{"formula": "BiScS3", "sg": "P2_1/m", "case": "antisite Bi on the Sc sublattice", "xc": "r2SCAN+rVV10 with HSE06 band edges", "remark": "further charges may be stable", "N_unpaired (q = +1)": 1, "N_unpaired (q = 0)": 0.00}
{"formula": "ScIr2Ga", "sg": "Fm-3m", "xc": "r2SCAN", "ε′(633 nm)": 5.6, "imaginary permittivity ε″ at 633 nm": 29}
{"formula": "baddeleyite (ZrO2)", "case": "F in an interstitial position next to an Al dopant on a Zr site", "xc": "HSE06", "remark": "Al_Zr–F_i(0) can rearrange into a lower defect; Al_Zr–F_i can rearrange into a lower defect", "net spin moment at charge 0 [μB]": 0}
{"formula": "LaPdGa6", "sg": "P4/mmm", "xc": "r2SCAN", "mean on-site force constant Φii of La [N/m]": 73, "mean on-site force constant Φii of Pd [N/m]": 136, "mean on-site force constant Φii of Ga [N/m]": 101}
{"formula": "V6MnNi", "sg": "Pm-3", "xc": "r2SCAN", "E_form [eV/atom]": -0.12}
{"formula": "Ca2AlSi", "sg": "Amm2", "xc": "r2SCAN", "incompressibility [GPa]": 47}
{"formula": "InZrSe2", "sg": "C2/m", "xc": "r2SCAN+rVV10", "ε′(633 nm)": 7.1, "imaginary permittivity ε″ at 633 nm": 11}
{"formula": "SrNdAuTe3", "sg": "Cmcm", "xc": "r2SCAN+rVV10", "cell volume per atom [Å^3/atom]": 31.2}
{"formula": "Ba6PoO8", "sg": "Fm-3m", "xc": "r2SCAN", "cell volume per atom [Å^3/atom]": 21.5}
{"formula": "C20H12Cl4N2O2", "sg": "P-1", "xc": "r2SCAN+rVV10", "incompressibility [GPa]": 14}
{"formula": "Cd2UO5", "sg": "C2/c", "xc": "r2SCAN", "F_vib including zero-point energy at 50 K [meV/atom]": 51, "F_vib including zero-point energy at 100 K [meV/atom]": 48, "F_vib including zero-point energy at 200 K [meV/atom]": 33, "F_vib including zero-point energy at 298 K [meV/atom]": 10, "F_vib including zero-point energy at 600 K [meV/atom]": -101, "F_vib including zero-point energy at 1000 K [meV/atom]": -305}
{"formula": "ScMgIr", "sg": "P-62m", "xc": "r2SCAN", "hyperbolic window width [eV]": 0.00, "average imaginary part of the interband relative permittivity (800–2500 nm)": 42}
{"formula": "hafnon (HfSiO4)", "case": "antisite Si on the Hf sublattice next to a B dopant on a Si site", "xc": "PBE0", "remark": "the host may rearrange around B_Si–Si_Hf(+2)", "E_bind (energy cost of separating the pair) for B_Si^{+} + Si_Hf^{+} -> (B_Si–Si_Hf)^{2+} [eV]": 1.21}
{"formula": "CaAu10In", "sg": "Pmmm", "xc": "r2SCAN", "unscreened Drude plasma frequency ħω_p [eV]": 4.74, "lowest principal unscreened plasma frequency [eV]": 3.88, "−ε′/ε″ (633 nm)": 0.69, "absorptance averaged over the solar spectrum in the opaque limit [%]": 32, "luminous transmittance T_lum for a 10 nm thin film [%]": 35, "hyperbolic window width [eV]": 0.00}
{"formula": "(11-1)-oriented Ag2HgGeTeSe3 surface", "sg": "Cm", "xc": "r2SCAN", "remark": "perhaps lowered by a distortion", "γ_surf [J m⁻²]": 0.25}
{"formula": "Ti5Mo", "sg": "P-1", "xc": "r2SCAN", "minimum titanium–molybdenum bond distance d_min [Å]": 2.60}
{"formula": "NdRuAsO", "sg": "P4/nmm", "case": "positive charge carriers (holes)", "xc": "HSE06", "thermoelectric power (TEP) at 300 K with doping of 1e+18 per cubic centimetre [μV K⁻¹]": 1, "thermoelectric power (TEP) at 300 K with doping of 1e+19 per cubic centimetre [μV K⁻¹]": 1, "thermoelectric power (TEP) at 300 K with doping of 1e+20 per cubic centimetre [μV K⁻¹]": 1, "thermoelectric power (TEP) at 300 K with doping of 1e+21 per cubic centimetre [μV K⁻¹]": 0}
{"formula": "Sr2V2O7", "sg": "C2/m", "case": "Mo dopant on a vanadium site", "xc": "r2SCAN with HSE06 band edges", "donor ionization energy (+/0) [eV]": 1.13}
{"formula": "GeScBiTe4", "sg": "I-4m2", "xc": "r2SCAN", "cell volume per atom [Å^3/atom]": 31.8}
{"formula": "LiScNpS4", "sg": "Imma", "xc": "r2SCAN", "magnetization M [μ_B/atom]": 0.00}
{"formula": "MgAg5Au6", "sg": "Cmmm", "xc": "r2SCAN", "unscreened Drude plasma frequency ħω_p [eV]": 7.94, "lowest principal unscreened plasma frequency [eV]": 7.53, "−ε′/ε″ (633 nm)": 3.9, "absorptance averaged over the solar spectrum in the opaque limit [%]": 17, "luminous transmittance T_lum for a 10 nm thin film [%]": 52, "hyperbolic window width [eV]": 0.00}
{"formula": "CeFeSiN", "sg": "P4/nmm", "xc": "r2SCAN", "average Bader volume of Ce [Å3]": 18.4, "average Bader volume of Fe [Å3]": 13.1, "average Bader volume of Si [Å3]": 13.4, "average Bader volume of N [Å3]": 14.7}
{"formula": "AgSc2O2(PO4)", "sg": "P-1", "xc": "r2SCAN+rVV10", "E_form [eV/atom]": -2.83}
{"formula": "Co12Pt17", "sg": "I-43m", "xc": "r2SCAN", "magnetization M [μ_B/atom]": 1.10}